{"formula": "LiAgAl2Se4", "sg": "I-4", "xc": "DFT (r2SCAN)", "shear modulus G [GPa]": 19, "modulus of elasticity [GPa]": 51}
{"formula": "Mg4Sn11Te16", "sg": "P4/mmm", "xc": "r2SCAN+rVV10", "shear modulus G [GPa]": 23, "modulus of elasticity [GPa]": 60}
{"formula": "Nb4InC2", "sg": "Cmcm", "xc": "DFT (r2SCAN)", "shear modulus G [GPa]": 88, "modulus of elasticity [GPa]": 232}
{"formula": "La2Au6Al", "sg": "P-3m1", "xc": "DFT (r2SCAN)", "shear modulus G [GPa]": 24.0, "modulus of elasticity [GPa]": 66.7, "Poisson ratio (ν)": 0.39, "theoretical density [g/cm^3]": 12.7, "bulk modulus [GPa]": 98.2, "universal elastic anisotropy index": 0.61}
{"formula": "Mg3Ru2", "sg": "P4/mbm", "xc": "DFT (r2SCAN)", "shear modulus G [GPa]": 43, "modulus of elasticity [GPa]": 112}
{"formula": "CuMg30MnO32", "sg": "P4/mmm", "xc": "r2SCAN+U", "shear modulus G [GPa]": 121, "modulus of elasticity [GPa]": 293, "Poisson ratio (ν)": 0.21, "theoretical density [g/cm^3]": 3.77, "bulk modulus [GPa]": 167, "universal elastic anisotropy index": 0.42}
{"formula": "LaRh4Bi12", "sg": "Im-3", "xc": "r2SCAN+rVV10", "shear modulus G [GPa]": 31.7, "modulus of elasticity [GPa]": 84.1, "Poisson ratio (ν)": 0.33, "theoretical density [g/cm^3]": 11, "bulk modulus [GPa]": 81.4, "universal elastic anisotropy index": 0.64}
{"formula": "Ti8W7", "sg": "P4_2/mnm", "xc": "DFT (r2SCAN)", "shear modulus G [GPa]": 67, "modulus of elasticity [GPa]": 182}
{"formula": "ferroelectric tin hexathiohypodiphosphate", "xc": "DFT (r2SCAN)", "shear modulus G [GPa]": 10.1, "modulus of elasticity [GPa]": 24.7, "Poisson ratio (ν)": 0.22, "theoretical density [g/cm^3]": 3.31, "bulk modulus [GPa]": 13.4, "universal elastic anisotropy index": 1.4, "measured": "density = 3.56 g/cm³"}
{"formula": "BaIrSi3", "sg": "I4mm", "xc": "DFT (r2SCAN)", "shear modulus G [GPa]": 57.4, "modulus of elasticity [GPa]": 146, "Poisson ratio (ν)": 0.27, "theoretical density [g/cm^3]": 7.09, "bulk modulus [GPa]": 105, "universal elastic anisotropy index": 0.04}
{"formula": "KLiPO3F·H2O", "sg": "P21/c", "xc": "DFT (r2SCAN)", "shear modulus G [GPa]": 14.5, "modulus of elasticity [GPa]": 38.1, "Poisson ratio (ν)": 0.31, "theoretical density [g/cm^3]": 2.29, "bulk modulus [GPa]": 33.5, "universal elastic anisotropy index": 0.93}
{"formula": "Y4C2BiS", "sg": "P-6m2", "xc": "DFT (r2SCAN)", "shear modulus G [GPa]": 58.9, "modulus of elasticity [GPa]": 146, "Poisson ratio (ν)": 0.24, "theoretical density [g/cm^3]": 6.13, "bulk modulus [GPa]": 95.2, "universal elastic anisotropy index": 0.04}
{"formula": "anhydrous zinc sulfate (ZnSO4)", "sg": "F-43m", "xc": "DFT (r2SCAN)", "shear modulus G [GPa]": 9.6, "modulus of elasticity [GPa]": 27.6, "Poisson ratio (ν)": 0.44, "theoretical density [g/cm^3]": 2.27, "bulk modulus [GPa]": 78.6, "universal elastic anisotropy index": 1.9, "measured": "ZnSO4 (Pnma): density = 3.8 g/cm³"}
{"formula": "NaCr3O8", "sg": "C2/m", "xc": "r2SCAN+U", "shear modulus G [GPa]": 30.7, "modulus of elasticity [GPa]": 74.9, "Poisson ratio (ν)": 0.22, "theoretical density [g/cm^3]": 3.24, "bulk modulus [GPa]": 36.9, "universal elastic anisotropy index": 1.5}
{"formula": "Ca2PtAu", "sg": "Amm2", "xc": "DFT (r2SCAN)", "shear modulus G [GPa]": 27.1, "modulus of elasticity [GPa]": 70.9, "Poisson ratio (ν)": 0.31, "theoretical density [g/cm^3]": 8.20, "bulk modulus [GPa]": 60.2, "universal elastic anisotropy index": 0.46}
{"formula": "La8RuAu2", "sg": "C2/m", "xc": "DFT (r2SCAN)", "shear modulus G [GPa]": 10.2, "modulus of elasticity [GPa]": 27.5, "Poisson ratio (ν)": 0.35, "theoretical density [g/cm^3]": 7.77, "bulk modulus [GPa]": 24.7, "universal elastic anisotropy index": 4.6}
{"formula": "Sr2Rh4Sn3As", "sg": "P-4m2", "xc": "DFT (r2SCAN)", "shear modulus G [GPa]": 30.8, "modulus of elasticity [GPa]": 84.0, "Poisson ratio (ν)": 0.36, "theoretical density [g/cm^3]": 7.88, "bulk modulus [GPa]": 102, "universal elastic anisotropy index": 0.09}
{"formula": "Ni2NbBO6", "sg": "Pnma", "xc": "r2SCAN+U", "shear modulus G [GPa]": 90.7, "modulus of elasticity [GPa]": 235, "Poisson ratio (ν)": 0.30, "theoretical density [g/cm^3]": 5.38, "bulk modulus [GPa]": 193, "universal elastic anisotropy index": 0.09}
{"formula": "Y2Ni2Si", "sg": "Immm", "xc": "DFT (r2SCAN)", "shear modulus G [GPa]": 40.7, "modulus of elasticity [GPa]": 108, "Poisson ratio (ν)": 0.33, "theoretical density [g/cm^3]": 6.04, "bulk modulus [GPa]": 102, "universal elastic anisotropy index": 0.98}
{"formula": "VSb2O5", "sg": "Pnma", "xc": "r2SCAN+U", "shear modulus G [GPa]": 25, "modulus of elasticity [GPa]": 57}
{"formula": "Heusler ErPd2In", "xc": "DFT (r2SCAN)", "shear modulus G [GPa]": 38.6, "modulus of elasticity [GPa]": 105, "Poisson ratio (ν)": 0.35, "theoretical density [g/cm^3]": 10.9, "bulk modulus [GPa]": 120, "universal elastic anisotropy index": 0.45}
{"formula": "Sr3CdPtO6", "sg": "R-3c", "xc": "DFT (r2SCAN)", "shear modulus G [GPa]": 60.0, "modulus of elasticity [GPa]": 154, "Poisson ratio (ν)": 0.28, "theoretical density [g/cm^3]": 7.07, "bulk modulus [GPa]": 115, "universal elastic anisotropy index": 0.11}
{"formula": "SrSe3", "sg": "Pc", "xc": "r2SCAN+rVV10", "shear modulus G [GPa]": 14.0, "modulus of elasticity [GPa]": 36.9, "Poisson ratio (ν)": 0.32, "theoretical density [g/cm^3]": 4.77, "bulk modulus [GPa]": 34.0, "universal elastic anisotropy index": 0.76}
{"formula": "CsSbS6", "sg": "P2_1/c", "xc": "r2SCAN+rVV10", "shear modulus G [GPa]": 8.3, "modulus of elasticity [GPa]": 21.0, "Poisson ratio (ν)": 0.27, "theoretical density [g/cm^3]": 3.25, "bulk modulus [GPa]": 14.7, "universal elastic anisotropy index": 0.32}